DFT results

MnRhCuAu (space group No. 119) / r2SCAN with spin–orbit coupling / orbital moments (spins along c, Cu) 0.003 μB / orbital moments (spins along c, Au) 0.031 μB